Q: What does r2SCAN give for TiSi2 on InGaAs2(110)?
A: The interface energy is 1.38 J/m^2.

Task: estimate the Boltzmann equation in the hybrid HSE06 result for MgZnO2 (space group P3m1) (temperature: 300).
Answer: direction-averaged lattice thermal conductivity κ_lat at 300 K from the HSE06 phonon BTE 49.58 W/mK, lowest directional lattice thermal conductivity at 300 K from the Boltzmann transport equation with HSE06 38.19 W/mK, ratio of maximum to minimum directional lattice thermal conductivity at 300 K from the Boltzmann transport equation with HSE06 1.45, average phonon linewidth-to-frequency ratio at 300 K from the Boltzmann transport equation with HSE06 0.83 % and ratio of coherences' conductivity κ_C to total lattice thermal conductivity at 300 K (Boltzmann equation, HSE06) 0.22 %

Task: estimate the r2SCAN result for Ca2PdAu6 (space group P-3m1, No. 164).
Answer: calcium electric field gradient (V_zz) 0.72 ×10²¹ V/m², η_Q(Ca) 0.00, absolute value of eQV_zz/h at the calcium nucleus 0.715 MHz, highest-frequency Ca NQR line 0.153 MHz, palladium electric field gradient (V_zz) -7.63 ×10²¹ V/m² and η_Q(Pd) 0.00

Q: What does r2SCAN+rVV10 give for the W(110)–1L-PdSe2 interface (remark: the sheet didn't stay whole)?
A: The work of separation without relaxation is 4.96 J/m^2, the sheet-to-surface distance is 2.04 Å, the contact work function is 5.03 eV and the ΔE_vac on adding the sheet is 0.302 eV.

Task: estimate the HSE06 result for MgCd2Se3 (space group Imm2, No. 44).
Answer: clamped-ion dielectric permittivity ε(∞) 5.34, refractive index n 2.31, birefringence δ 0.010, below-bandgap Fresnel reflectance 0.157 and electronic polarizability 23.3 Å³ per formula unit

In the lab, unstrained Ba2OTe (P4/nmm) shows an optical gap of 3.0 eV (approximate value).
Q: What does CAM-B3LYP give for Ba2OTe (space group P4/nmm, No. 129) (lattice parameters set to Sr2OTe values)?
A: The calculated VBM–CBM gap is 5.09 eV.

Q: What does r2SCAN give for α-Ba2P2O7 (T/K = 600)?
A: The a-axis lattice thermal conductivity of a single 100 nm grain is 0.86 W/mK, the κ_L ∥ b (within one 100 nm grain) is 0.85 W/mK and the intragrain lattice thermal conductivity along c for a grain size of 100 nm is 0.69 W/mK.

Q: What does r2SCAN give for CaRuRhAs2 (space group I-4m2, No. 119)?
A: The reflectance (λ = 450 nm) is 45 %, the reflectance (λ = 550 nm) is 49 %, the reflectance (λ = 633 nm) is 48 % and the reflectance (λ = 650 nm) is 49 %.

Q: What does r2SCAN give for HfZr3O8 (space group P-1, No. 2)?
A: The electron effective mass is 1.80 m_e.

Q: What does r2SCAN give for CaRh2GaSn (space group P4/nmm)?
A: The average Bader volume of Ca is 14.0 Å³, the average Bader volume of Rh is 23.3 Å³, the average Bader volume of Ga is 15.8 Å³ and the average Bader volume of Sn is 21.6 Å³.

Task: estimate the r2SCAN result for Cs2MgH4 (space group I4/mmm) (remark: without LO-TO splitting).
Answer: maximum zone-center phonon frequency (no LO-TO splitting) 1060 cm⁻¹

Task: estimate the r2SCAN result for ScGaAl2O6 (space group C2/c, No. 15).
Answer: mean Bader charge on scandium atoms 2.12 e, mean Bader charge on gallium atoms 2.03 e, mean Bader charge on aluminum atoms 2.56 e and mean Bader charge on oxygen atoms -1.55 e

Q: What does r2SCAN give for Rb3Li2I5 (space group Immm, No. 71) (remark: doubtful: the cell's symmetry or starting geometry may have kept it from a lower structure)?
A: The relative permittivity ε_r (electronic contribution, averaged over directions) is 3.088.

Task: estimate the r2SCAN+rVV10 result for SmPuSbI2 (space group P3m1).
Answer: volume per atom 36.2 A^3/atom

Task: estimate the r2SCAN result for TiRu3O8 (space group Immm, No. 71).
Answer: volume per atom 10.6 A^3/atom

Task: estimate the PBEsol result for Mn8Co10NiPd (space group I4/mmm, No. 139) (under biaxial strain of -1.2% in the (001) plane).
Answer: lattice constant a 3.905 Å, unit-cell edge length c 29.00 Å, ρ 8.968 g cm⁻³, average distance from each atom to its closest neighbor 2.408 Å, d_min(Ni–first shell) 2.544 Å and maximum first-shell bond length around nickel 2.957 Å